Formula, Symmetry, Functional, Result
IrAgNiCo, "Pmm2, no. 25", PET-OMat-S (machine-learned potential), unit cell volume 55.11 Å³; number of atoms in the cell 4
In3Pd4, "I4/mmm, no. 139", SOGGA11, unit cell volume (14 atoms) 260.5 Å³; volume per atom 18.61 Å³
TaNb3V4Al4, Pmm2, r2SCAN+SOC, unit cell volume 186.1 Å³; number of formula units Z 1; volume per atom 15.51 Å³
MgY2Ag, P4mm, r2SCAN meta-GGA, unit cell volume 102.6 Å³; number of atoms in the cell 4; volume per atom 25.66 Å³
RuNbSi, "P-6m2, no. 187", WC, unit cell volume (3 atoms) 43.92 Å³
SrAg2InGa, Imm2, r2SCAN meta-GGA, unit cell volume (Z = 2) 236.2 Å³
CdCaSi, "P6_3/mmc, no. 194", DFT (PBEsol), unit cell volume (6 atoms) 134.5 Å³
4H-GeC, P63mc, GFN1-xTB (tight binding), unit cell volume (Z = 4) 99.40 Å³